First-principles data

| Compound | Space group | Functional | Result |
|---|---|---|---|
| intermetallic Sr2AgAl | P2_1/m, #11 | r2SCAN | volume of the unit cell (Z = 2) 263.5 Å³ |
| C15 Rh2Y | - | PET-MAD-S 1.6 (machine-learned potential) | volume of the unit cell 424.8 Å³; number of atoms in the cell 24 |
| dysprosium ferrite (DyFeO3) | Pnma, #62 | HSE06 | volume of the unit cell (Z = 4) 223.6 Å³ |
| InGa3Se6 | P-3m1 | r2SCAN+rVV10 | volume of the unit cell 237.1 Å³; number of atoms in the cell 10; volume per atom 23.71 Å³ |
| CaBi2HfO6 (calcium bismuth hafnium oxide) | P-6m2, #187 | LDA | volume of the unit cell 149.9 Å³; number of atoms in the cell 10; volume per atom 14.99 Å³ |
| Br | Cmce | LDA | volume of the unit cell 213.5 Å³; number of atoms in the cell 8 |
| Au2GaAl3 | P-4m2 | r2SCAN | volume of the unit cell 108.9 Å³; number of formula units Z 1 |
| ZrSi | P21/m | HSE06 | volume of the unit cell 69.77 Å³; number of atoms in the cell 4 |